Simulation summary

[PET-OMat-S (machine-learned potential)] Hf2Cu3Ga (space group R-3m): bulk modulus K = 129 GPa
[r2SCAN+rVV10 shifted to the HSE06 gap] TiP2Se6 (space group R3): calculated absorption edge offset above E_g = 0.06 eV, photon energy at which the direct absorption coefficient reaches 10 μm⁻¹ = 2.03 eV, direct optical absorption coefficient α at λ = 589 nm = 11 per μm, ideal PCE at 0.5 μm absorber thickness (direct transitions only) = 22.1 %
[DFT-r2SCAN] W2Fe3Al2 (space group R3m, no. 160): magnetization M = 0.0 μB per atom
[DFT-r2SCAN] CsSb2F7 (space group C2/c, no. 15): EFG tensor eigenvalue V_zz for Cs = 4.21 ×10²¹ V/m², asymmetry parameter of the electric field gradient at Cs = 0.36, Cs quadrupolar coupling constant C_Q (absolute value) = 0.349 MHz, highest pure quadrupole resonance frequency of cesium = 0.074 MHz, EFG tensor eigenvalue V_zz for Sb = -35.2 ×10²¹ V/m², asymmetry parameter of the electric field gradient at Sb = 0.19